First-principles data

orthorhombic BaPdS2 in Cmcm, neutral V_S defect, S-rich conditions; r2SCAN+rVV10; formation enthalpy 2.24 eV
La2Cu3Al in P63/mmc; r²SCAN; unscreened Drude plasma frequency ħω_p 3.64 eV; lowest of the three principal unscreened plasma energies 3.53 eV; lowest plasmon energy 12.00 eV; −Re(ε)/Im(ε) at a wavelength of 633 nm 0.26; opaque-surface solar absorptance α_sol 36 %; daylight transmission at 10 nm thickness 18 %
NaBiMgCl6 in P-31c; r2SCAN+rVV10; position of the highest-frequency peak in the chlorine NQR spectrum 9.17 MHz
corundum-type Mg4Ta2O9 in P-3c1, Mg_Ta defect; HSE06 (remark: further charges may be stable); (+1/+2) level relative to the valence band maximum 0.57 eV; (+1/+2) level's depth below the conduction band minimum 5.47 eV; (0/+1) level relative to the valence band maximum 1.28 eV; (0/+1) level's depth below the conduction band minimum 4.76 eV; (-1/0) level relative to the valence band maximum 2.03 eV; (-1/0) level's depth below the conduction band minimum 4.02 eV
Pt(100)/Ni3Sn4(100) stack, fit 3; r2SCAN+rVV10; work of separation W_sep 3.90 J/m^2; shortest interatomic distance across the interface 2.47 angstrom; contact potential difference V_CPD 1.41 eV
monoclinic Cs2RbSbBr6 in P21/c; r2SCAN+rVV10; 5p-projected electron count per Cs site in the occupied bands 6.0; normalized first moment of the occupied Cs 5p projected density of states about the VBM -7.17 eV; 4p-projected electron count per Rb site in the occupied bands 6.0; normalized first moment of the occupied Rb 4p projected density of states about the VBM -9.82 eV; 5s-projected electron count per Sb site in the occupied bands 2.0; normalized first moment of the occupied Sb 5s projected density of states about the VBM -7.31 eV
Sn(100)/MnPt(110) stack, fit 2; r2SCAN+rVV10; work of separation W_sep 2.41 J/m^2; shortest interatomic distance across the interface 2.75 angstrom; contact potential difference V_CPD -0.462 eV
type-II clathrate germanium, mobile holes (h⁺); r2SCAN + SOC (remark: The undoped crystal's own electrons and holes change the coefficient by 10 μV/K or more up to 10¹⁸ per cm³ at 900 K, and the second set's often at heavier doping and lower temperature too. Those values hang on the gap, and on giving electrons and holes the same relaxation time. r2SCAN usually makes a gap too narrow. In the DFT code and without spin-orbit coupling, HSE06 gives these bands a gap of 1.43 eV); absolute Seebeck coefficient S(T = 900 K) at doping level N = 1e+18 cm⁻³ 424 μV K⁻¹; absolute Seebeck coefficient S(T = 900 K) at doping level N = 1e+19 cm⁻³ 540 μV K⁻¹; absolute Seebeck coefficient S(T = 900 K) at doping level N = 1e+20 cm⁻³ 348 μV K⁻¹; absolute Seebeck coefficient S(T = 900 K) at doping level N = 1e+21 cm⁻³ 167 μV K⁻¹
tetragonal Ti4MoIr3 in I4/mmm; PBEsol + SOC; plasma energy ħω_p 3.6 eV; rms electron speed at EF 0.35 ×10⁶ m/s; Fermi-level density of states g(EF) summed over spin 0.57 per eV per atom; electron-phonon coupling parameter λep 0.44; λtr 0.46; energy below which phonons contribute 50% of the transport coupling constant λtr 14 meV
rhombohedral BiInTe3(0001) slab in R-3m; r2SCAN+rVV10; surface energy σ 0.17 J/m^2
orthorhombic Ba3AlSb3 in Cmce, mobile holes (h⁺); HSE06 + SOC; absolute Seebeck coefficient S(T = 900 K) at doping level N = 1e+18 cm⁻³ 335 μV K⁻¹; absolute Seebeck coefficient S(T = 900 K) at doping level N = 1e+19 cm⁻³ 455 μV K⁻¹; absolute Seebeck coefficient S(T = 900 K) at doping level N = 1e+20 cm⁻³ 269 μV K⁻¹; absolute Seebeck coefficient S(T = 900 K) at doping level N = 1e+21 cm⁻³ 95 μV K⁻¹
triclinic KHg2PdF8 in P-1; HSE06; calculated direct gap Eg^dir 3.34 eV
monoclinic MgZn3STe3 in Pm; PET-MAD-S 1.6+D3(BJ) (machine-learned potential); G_Hill 22.05 GPa; VRH-averaged elastic modulus E 57.59 GPa; ν (Hill average) 0.306; isotropic aggregate VP 3.995 km s⁻¹; transverse elastic wave velocity in the polycrystal 2.113 km s⁻¹; Debye temperature from elastic constants 235.3 K
CdFe2I2Br6 in P-3; HSE06; largest magnitude of the magnetisation integrated over one Fe-centred atomic sphere 3.88 Bohr magnetons; largest magnitude of the magnetisation integrated over one I-centred atomic sphere 0.18 Bohr magnetons; largest magnitude of the magnetisation integrated over one Br-centred atomic sphere 0.10 Bohr magnetons
NiIn2 in Fm-3m; HISS; elastic stiffness c44 36.64 GPa; ν (Hill average) 0.315; isotropic aggregate VP 4.259 km s⁻¹; transverse elastic wave velocity in the polycrystal 2.216 km s⁻¹; Debye temperature from elastic constants 275.6 K
tetragonal CaZn2Si2 in I4/mmm, neutral V_Zn defect, Zn-rich conditions; r²SCAN; defect formation energy without geometry optimisation 0.52 eV
hexagonal indium manganite in P63cm; r2SCAN+U shifted to the HSE06 gap; calculated absorption onset relative to the band gap 0.03 eV; E_onset (direct absorption, α = 10/μm) 3.93 eV; α_dir(589 nm) 0.00 per μm; ideal solar conversion efficiency of a 0.5 micron thick PV cell without phonon-assisted absorption 12.5 %
β-InSe in P63/mmc, F on Se's site, in the growth that favours it most; r2SCAN+rVV10 with HSE06 band edges (remark: further charges may be stable); formation energy with the Fermi level at midgap 1.07 eV
triclinic Sn2(OH)Cl2F3 in P1; r2SCAN+rVV10; calculated Eg 3.53 eV
amorphous Si0.54La0.28P0.18Ox; r²SCAN (remark: a learned potential made the glass); εs 8.781
I23 Bi12SiO20(110) on Fm-3m LiF(100); r2SCAN+rVV10; work of separation W_sep 0.35 J/m^2; shortest interatomic distance across the interface 2.06 angstrom; interface dipole potential -0.19 eV
K2NaP in P63/mmc; r2SCAN+rVV10; shortest Na–P bond length 2.99 angstrom; minimum K–K interatomic distance 3.37 angstrom
cubic C(100)/AgAuF4(100) stack; r2SCAN+rVV10; shortest interatomic distance across the interface 1.36 angstrom
orthorhombic W2RhIr5 in Amm2; r²SCAN; calculated band gap with SOC 0.00 eV
cubic RhAsSe in P213, at 10 gigapascals; r²SCAN; minimum optical phonon frequency ω_min at the Γ point (imaginary modes negative) 134.3 cm-1
KSmSe2 in R-3m, +1% uniaxial strain along [11-20]; GGA-PBEsol; density of states within about 0.2 eV of the Fermi energy 2.274 states/eV per atom; ⟨vF⟩ 0.511 10⁵ m/s; spin polarization near the Fermi level 99.98 %; largest atomic spin magnetic moment 5.207 Bohr magnetons; elastic strain energy 0.294 meV/atom; longitudinal stress in uniaxial tension (+) or compression (−) 0.403 GPa
monoclinic Tl2PuSe3 in P21/m; r2SCAN+rVV10; net spin moment 0.00 μ_B/atom
tetragonal LaNiRhSbP in P4/nmm; r²SCAN; abs(CQ) for Ni 2.47 MHz; position of the highest-frequency peak in the nickel NQR spectrum 1.23 MHz; electric field gradient (EFG) Vzz at rhodium nuclei -2.86 ×10²¹ V/m²; Rh quadrupolar asymmetry parameter ηQ 0.00; electric field gradient (EFG) Vzz at antimony nuclei 5.42 ×10²¹ V/m²; Sb quadrupolar asymmetry parameter ηQ 0.00
RbAg2PS4 in I-42m; r2SCAN+rVV10 shifted to the HSE06 gap; ordinary index no at 589 nm (E ⊥ c) 2.48; real part of the refractive index for E ∥ c at 589 nm 2.33
Ca2Pt3AgZn4 in P-4m2; r²SCAN (remark: metallic, and in good metals electrons carry most of the heat); B/G 4.27; vl 3.72 km s⁻¹; shear-wave speed cs 1.57 km s⁻¹; average sound velocity 1.78 km s⁻¹; characteristic Debye temperature Θ 199 K; κ_min 0.54 W/m·K
monoclinic TlCeO(PO4) in C2/c; r2SCAN shifted to the HSE06 gap; refractive index (589 nm, nearly ⊥ bc plane) 1.99; index of refraction for b-polarized light (589 nm) 2.05; refractive index n for 589 nm light polarised at 7° to the c axis 2.13
LaB2N3 in P21; r²SCAN; calculated Eg 2.73 eV